compound  method  remark  result
amorphous 80.2Ta$_2$O$_5$·19.8HfO$_2$  r2SCAN+rVV10  a learned potential made the glass  mean Born charge (Hf) 5.26 e; mean Born charge (O) -2.47 e; mean Born charge (Ta) 6.14 e
amorphous 61.4SiO$_2$·16.9CaO·15.9TiO$_2$·5.8Al$_2$O$_3$  r2SCAN+rVV10  a learned potential made the glass  mean Born charge (Al) 2.78 e; mean Born charge (Ca) 2.43 e; mean Born charge (O) -1.79 e; mean Born charge (Si) 3.29 e; mean Born charge (Ti) 3.93 e
amorphous (In$_2$O$_3$)$_{0.518}$(Ga$_2$O$_3$)$_{0.268}$(SnO$_2$)$_{0.214}$  r2SCAN+rVV10  a learned potential made the glass  mean Born charge (Ga) 2.98 e; mean Born charge (In) 3.27 e; mean Born charge (O) -2.09 e; mean Born charge (Sn) 3.96 e
amorphous 69.1HfO$_2$·26.2SiO$_2$·4.7Al$_2$O$_3$  r2SCAN+rVV10  a learned potential made the glass  mean Born charge (Al) 2.99 e; mean Born charge (Hf) 4.82 e; mean Born charge (O) -2.21 e; mean Born charge (Si) 3.53 e
amorphous 57.1HfO$_2$·23.8Nb$_2$O$_5$·12.2La$_2$O$_3$·6.8SiO$_2$  r2SCAN+rVV10  a learned potential made the glass  mean Born charge (Hf) 5.11 e; mean Born charge (La) 4.42 e; mean Born charge (Nb) 5.54 e; mean Born charge (O) -2.43 e; mean Born charge (Si) 3.60 e
amorphous 38.9ZnO·29.2MgO·23.8SnO$_2$·8.1In$_2$O$_3$  r2SCAN+rVV10  a learned potential made the glass  mean Born charge (In) 3.16 e; mean Born charge (Mg) 2.07 e; mean Born charge (O) -2.04 e; mean Born charge (Sn) 3.84 e; mean Born charge (Zn) 2.10 e
amorphous 37.9B$_2$O$_3$·62.1CaO  r2SCAN+rVV10  a learned potential made the glass  mean Born charge (B) 2.07 e; mean Born charge (Ca) 2.36 e; mean Born charge (O) -1.73 e
amorphous 64.4ZnO·14.9Ga$_2$O$_3$·20.7SnO$_2$  r2SCAN+rVV10  a learned potential made the glass  mean Born charge (Ga) 2.93 e; mean Born charge (O) -2.05 e; mean Born charge (Sn) 3.96 e; mean Born charge (Zn) 2.16 e
amorphous 66.7SiO$_2$·25.8GeO$_2$·7.5B$_2$O$_3$  r2SCAN+rVV10  a learned potential made the glass  mean Born charge (B) 2.24 e; mean Born charge (Ge) 3.21 e; mean Born charge (O) -1.60 e; mean Born charge (Si) 3.25 e
amorphous 54Ta$_2$O$_5$·20.6SiO$_2$·20.6TiO$_2$·4.8Ga$_2$O$_3$  r2SCAN+rVV10  a learned potential made the glass  mean Born charge (Ga) 3.27 e; mean Born charge (O) -2.37 e; mean Born charge (Si) 4.04 e; mean Born charge (Ta) 6.06 e; mean Born charge (Ti) 4.90 e
amorphous 42.9Al$_2$O$_3$·48.6MgO·8.6ZrO$_2$  r2SCAN+rVV10  a learned potential made the glass  mean Born charge (Al) 2.70 e; mean Born charge (Mg) 2.01 e; mean Born charge (O) -1.89 e; mean Born charge (Zr) 4.55 e
amorphous Al74Si26 oxynitride with 43% N  r2SCAN+rVV10  a learned potential made the glass  mean Born charge (Al) 2.72 e; mean Born charge (N) -2.28 e; mean Born charge (O) -1.97 e; mean Born charge (Si) 3.12 e
amorphous 75HfO$_2$·25SrO  r2SCAN+rVV10  a learned potential made the glass  mean Born charge (Hf) 4.74 e; mean Born charge (O) -2.40 e; mean Born charge (Sr) 2.62 e
amorphous 26.9Li$_2$O·46.2SiO$_2$·20.8B$_2$O$_3$·6.2Al$_2$O$_3$  r2SCAN+rVV10  a learned potential made the glass  mean Born charge (Al) 2.66 e; mean Born charge (B) 2.13 e; mean Born charge (Li) 1.06 e; mean Born charge (O) -1.61 e; mean Born charge (Si) 3.11 e
amorphous 54ZrO$_2$·27HfO$_2$·19TiO$_2$  r2SCAN+rVV10  a learned potential made the glass  mean Born charge (Hf) 5.06 e; mean Born charge (O) -2.58 e; mean Born charge (Ti) 4.81 e; mean Born charge (Zr) 5.26 e
amorphous 64SiO$_2$·36GeO$_2$  r2SCAN+rVV10  a learned potential made the glass  mean Born charge (Ge) 3.21 e; mean Born charge (O) -1.61 e; mean Born charge (Si) 3.25 e
amorphous 52.7Al$_2$O$_3$·24.4ZrO$_2$·15.3TiO$_2$·7.6HfO$_2$  r2SCAN+rVV10  a learned potential made the glass  mean Born charge (Al) 2.95 e; mean Born charge (Hf) 4.68 e; mean Born charge (O) -2.09 e; mean Born charge (Ti) 4.32 e; mean Born charge (Zr) 4.74 e
amorphous 74.3HfO$_2$·14.3Ta$_2$O$_5$·11.4ZrO$_2$  r2SCAN+rVV10  a learned potential made the glass  mean Born charge (Hf) 5.09 e; mean Born charge (O) -2.50 e; mean Born charge (Ta) 5.91 e; mean Born charge (Zr) 5.20 e
amorphous 51.8ZrO$_2$·20.5Ta$_2$O$_5$·27.7HfO$_2$  r2SCAN+rVV10  a learned potential made the glass  mean Born charge (Hf) 5.10 e; mean Born charge (O) -2.53 e; mean Born charge (Ta) 5.94 e; mean Born charge (Zr) 5.30 e
amorphous (ZnO)$_{0.889}$(In$_2$O$_3$)$_{0.111}$  r2SCAN+rVV10  a learned potential made the glass  mean Born charge (In) 3.15 e; mean Born charge (O) -2.10 e; mean Born charge (Zn) 2.09 e
amorphous As$_{20}$Se$_{80}$  r2SCAN+rVV10  a learned potential made the glass  mean Born charge (As) 1.70 e; mean Born charge (Se) -0.42 e
amorphous In75Si25 oxide  r2SCAN+rVV10  a learned potential made the glass  mean Born charge (In) 3.25 e; mean Born charge (O) -2.01 e; mean Born charge (Si) 3.24 e
amorphous C$_{50}$H$_{50}$ (at.%, ρ = 2.273 g/cm³)  r2SCAN+rVV10  a learned potential made the glass; the glass is under strong stress  mean Born charge (C) -0.03 e; mean Born charge (H) 0.03 e
amorphous Ge$_{43}$Te$_{21}$Se$_{36}$  r2SCAN+rVV10  a learned potential made the glass  mean Born charge (Ge) 2.29 e; mean Born charge (Se) -1.92 e; mean Born charge (Te) -1.39 e